Calculated properties

Formula	Symmetry	Functional	Free-carrier plasma frequency [eV]	Fermi velocity vF (rms) [×10⁵ m/s]	λ × ρ0 [×10⁻¹⁶ Ω m²]	Smallest intraband plasma frequency [eV]	Maximum plasma frequency [eV]	Resistivity × MFP along the best axis [×10⁻¹⁶ Ω m²]
FeRhIr	P3m1	DFT-r2SCAN	5.56	3.62	6.91	2.95	6.48	5.34